Computed values

According to r2SCAN, Zr<sub>4</sub>IrPd in Cmmm has a ρλ product along the least favorable axis of 16.2 ×10⁻¹⁶ Ω m².

According to r2SCAN+rVV10, CaCl2-type calcium bromide in Pnnm has a C11 of 34.4 GPa, a C12 of 24.2 GPa, a C13 of 15.3 GPa, a C22 of 38.5 GPa, a C23 of 18.7 GPa and a C33 of 42.6 GPa.

According to HSE06, NiBO<sub>3</sub> in R-3c has a calculated E<sub>gap</sub> of 0.00 eV.

At the r2SCAN+rVV10 level, CsPrMgTe<sub>3</sub> in Cmcm (remark: 4f moments left out) shows a total magnetic moment per atom of 0.00 μ_B/atom.

At the r2SCAN+rVV10 shifted to the HSE06 gap level, C14H15ClN2OPd in P-1 shows a real part of the refractive index at 589 nm with the electric field 45° off the b axis of 1.66, a n at 589 nm along the indicatrix axis 36° from the crystallographic c axis of 1.97 and a refractive index for 589 nm light polarised at an angle of 46° to the a-axis of 2.06.

At the r2SCAN+rVV10 level, lithium zinc arsenide (LiZnAs) in R-3m shows a lowest optical phonon frequency at Γ (imaginary shown as negative) of 51.85 cm⁻¹.

According to HSE06, CuNbO3F in P-1 has a calculated E<sub>gap</sub> of 4.03 eV.

At the r2SCAN with HSE06 band edges level, the vanadium self-interstitial in scandium vanadate (ScVO<sub>4</sub>) in Cmcm (growth conditions giving the lowest defect formation energy) shows an energy of formation for net charge +4 with the electron chemical potential at the VBM of -8.80 eV, an energy of formation for net charge +3 with the electron chemical potential at the VBM of -6.74 eV, an energy of formation for net charge +2 with the electron chemical potential at the VBM of -4.43 eV, an energy of formation for net charge +1 with the electron chemical potential at the VBM of -0.98 eV and an energy of formation for net charge -1 with the electron chemical potential at the VBM of 7.25 eV.

According to r2SCAN+rVV10, ZrPtGe(100) on a WN(10-12) substrate has a work of separation of 4.44 J/m² and a minimum distance across the interface d<sub>min</sub> of 2.15 Å.

According to HSE06+D3(BJ), In<sub>4</sub>TeSe<sub>2</sub>S in Cm ((100) plane strained biaxially by -4.5%) (remark: without LO-TO splitting) has a highest optical phonon frequency at Γ of 306 cm⁻¹.

At the a hydrogen-like model (on r2SCAN+rVV10's band mass) level, an interstitial silver atom in InSiAs in Imm2 (remark: a hydrogen-like estimate) shows a donor transition level below the conduction band minimum of 0.02 eV and an ionisation energy of the defect's deepest level with respect to the closer band edge of 0.02 eV.

According to r2SCAN, Mg5ZnGa4 in P4/mmm has a D(E<sub>F</sub>) of 0.31 per eV per atom.

At the r2SCAN+rVV10 with HSE06 band edges level, a silicon-site vacancy in Tl<sub>2</sub>SiS<sub>3</sub> in P-1 (growth conditions giving the lowest defect formation energy) shows a defect formation enthalpy with the Fermi energy at midgap of 0.76 eV.

According to r2SCAN, La4Ni3Pd in Pmm2 has an ε<sub>2</sub> at 3 eV excluding the intraband (Drude) term of 13 and an ε<sub>2</sub> at 5 eV excluding the intraband (Drude) term of 6.3.

According to r2SCAN+U+rVV10, NaYCoCl<sub>6</sub> in P-31c has an EFG V<sub>zz</sub> (Na) of -0.061 ×10²¹ V/m², a η of the EFG at Na of 0.00, a size of the Na NMR quadrupolar coupling C<sub>Q</sub> of 0.152 MHz, a max. NQR freq. (Na) of 0.076 MHz, an EFG V<sub>zz</sub> (Y) of 2.56 ×10²¹ V/m² and a η of the EFG at Y of 0.00.

According to r2SCAN, Ca<sub>2</sub>Ni<sub>4</sub>PtAs<sub>3</sub> in P-4m2 has a D(E<sub>F</sub>) of 0.70 per eV per atom.